{"formula": "rhombohedral Ni3PtSe8", "sg": "R-3m", "xc": "r2SCAN+rVV10", "Fermi-level density of states [per eV per atom]": 0.29}
{"formula": "Mo3MnB4", "sg": "Pmm2", "xc": "r2SCAN meta-GGA", "Fermi-level density of states [per eV per atom]": 0.32}